## Li2SiO3 (space group Cmc21, no. 36), 300 K
DFT (r2SCAN) results
lattice thermal conductivity (a): 11 W/(m K)
lattice thermal conductivity (b): 13 W/(m K)
lattice thermal conductivity (c): 16 W/(m K)

## Zn2AlO2N (space group Cmc21, no. 36)
hybrid DFT (HSE06) results
calculated band gap: 3.31 eV

## Ti2PdNi2 (space group P4/mbm), (100) surface, 13.5 Å film
r2SCAN+rVV10 results
density of states within about 0.2 eV of the Fermi level: 0.680 states/eV per atom

## ordered Hg0.25Zn0.75S0.75Te0.25 (space group Cm, no. 8), V_S^{0} center (site 3 of 3), 32 atoms/cell
RS-DDH results
calculated widest gap near the Fermi level: 1.115 eV
calculated gap between filled and empty levels: 1.115 eV

## Pm-3m PaIr3(110) on Fm-3m Fe3Si(110)
r2SCAN+rVV10 results
work of separation: 4.98 J/m²
shortest distance across: 2.49 Å
contact potential: -0.274 eV

## K3Bi2V3O12 (space group C2/c, no. 15)
r2SCAN shifted to the HSE06 gap with spin–orbit coupling results
onset of direct absorption at 1 per μm: 3.93 eV
calculated onset above band gap: 0.02 eV
onset of direct absorption at 10 per μm: 4.19 eV
direct absorption at 589 nm: 0.00 per μm
efficiency of an ideal solar cell 0.5 μm thick by direct absorption: 0.1 %

## Ba2CaWO6(110) covered by ScGe2(010)
r2SCAN+rVV10 with HSE06 band edges results
remark: this method failed a lab check: a barrier's change between two metals on one substrate
electron barrier: 0.49 eV
hole barrier: 3.75 eV

## Sn4Si7C (space group Pm), -1% biaxial strain in the (010) plane
DFT (r2SCAN) results
density of states within about 0.4 eV of the Fermi level: 0.125 states/eV per atom
energy relative to the unstrained cell: 2.284 meV/atom
mean in-plane stress, positive in tension: -1.557 GPa

## CaMgSn (space group Pnma, no. 62), hole-type charge carriers
r2SCAN with spin–orbit coupling results
remark: The undoped crystal's own electrons and holes change the coefficient by 10 μV/K or more up to 10²⁰ per cm³ at 300 K, up to 10²⁰ at 600 K and up to 10²⁰ at 900 K, and the second set's often at heavier doping and lower temperature too. Those values, of which some even have their sign reversed, hang on the overlap, and on giving electrons and holes the same relaxation time. r2SCAN can close a real gap. HSE06 gives these bands no gap
Seebeck coefficient at 300 K (doping 1e+18 per cm³): -34 μV/K
Seebeck coefficient at 300 K (doping 1e+19 per cm³): -28 μV/K
Seebeck coefficient at 300 K (doping 1e+20 per cm³): 40 μV/K
Seebeck coefficient at 300 K (doping 1e+21 per cm³): 25 μV/K

## Tl2SrSiO4 (space group Pmn21, no. 31)
r2SCAN+rVV10 shifted to the HSE06 gap results
refractive index at 589 nm (along a): 2.25
refractive index at 589 nm (along b): 2.14
refractive index at 589 nm (along c): 2.18

## ordered WSe0.5S1.5 (space group P-6m2, no. 187), hole-type charge carriers
r2SCAN with spin–orbit coupling results
remark: The undoped crystal's own electrons and holes change the coefficient by 10 μV/K or more up to 10¹⁸ per cm³ at 900 K, and the second set's often at heavier doping and lower temperature too. Those values hang on the gap, and on giving electrons and holes the same relaxation time. r2SCAN usually makes a gap too narrow. HSE06 gives these bands a gap of 1.14 eV
Seebeck coefficient at 900 K (doping 1e+18 per cm³): 240 μV/K
Seebeck coefficient at 900 K (doping 1e+19 per cm³): 376 μV/K
Seebeck coefficient at 900 K (doping 1e+20 per cm³): 204 μV/K
Seebeck coefficient at 900 K (doping 1e+21 per cm³): 89 μV/K

## κ-Zr9Mo4B
DFT (r2SCAN) results
bulk modulus: 136 GPa

## α-Pt2Si, isolated Nb solute atom
DFT (r2SCAN) results
remark: it replaces Si; with a chemical potential of -1.88 eV for the replaced atom
heat of solution from its element: 0.07 eV

## BeGa2S4 (space group I-4)
r2SCAN+rVV10 results
calculated band gap: 3.27 eV

## Sr2Ti2O5 (space group P4/mmm, no. 123)
DFT (r2SCAN) results
formation energy: -3.21 eV/atom

## Na3NbSe2Te2 (space group Fmm2, no. 42)
DFT (PBEsol) results
hole mass (harmonic mean over directions): 0.432 m_e